Simulation summary

Y-Au-Tl compound YAu$_{2}$Tl (#225)
functional: AM05
unit-cell volume (16 atoms): 335.3 Å³

AlIn3N4 (Pm-3m)
functional: PBE+D3
unit-cell volume: 96.39 Å³
number of formula units Z: 1
volume per atom: 12.05 Å³